{"compound": "Sr₃Y₂BiCu₃FeO₁₂", "space_group": "Amm2, orthorhombic", "method": "hybrid DFT (HSE06)", "highest Fe on-site moment magnitude within atom-centered spheres [μ_B]": 3.78, "highest Cu on-site moment magnitude within atom-centered spheres [μ_B]": 0.69, "highest O on-site moment magnitude within atom-centered spheres [μ_B]": 0.21}
{"compound": "GeTa₃(PO₄)₆", "space_group": "R3, rhombohedral", "method": "hybrid DFT (HSE06)", "highest Ta on-site moment magnitude within atom-centered spheres [μ_B]": 0.37}
{"compound": "Rb2PbCoO4", "space_group": "I-4", "method": "hybrid DFT (HSE06)", "highest Co on-site moment magnitude within atom-centered spheres [μ_B]": 2.50}
{"compound": "MgFeF₅", "space_group": "P2₁/c, monoclinic", "method": "hybrid DFT (HSE06)", "highest Fe on-site moment magnitude within atom-centered spheres [μ_B]": 4.07, "highest F on-site moment magnitude within atom-centered spheres [μ_B]": 0.12}
{"compound": "CeU₂O₇", "space_group": "C2/m, monoclinic", "method": "hybrid DFT (HSE06)", "highest U on-site moment magnitude within atom-centered spheres [μ_B]": 0.85}
{"compound": "Cs₂RhCl₄F₂", "space_group": "C2/m, monoclinic", "method": "hybrid DFT (HSE06)", "highest Rh on-site moment magnitude within atom-centered spheres [μ_B]": 0.61}
{"compound": "CsAgF₃", "space_group": "I4/mmm, tetragonal", "method": "hybrid DFT (HSE06)", "highest Ag on-site moment magnitude within atom-centered spheres [μ_B]": 0.59, "highest F on-site moment magnitude within atom-centered spheres [μ_B]": 0.11}
{"compound": "Ce₄O₃Cl₄", "space_group": "Pmm2, orthorhombic", "method": "hybrid DFT (HSE06)", "highest Ce on-site moment magnitude within atom-centered spheres [μ_B]": 0.95}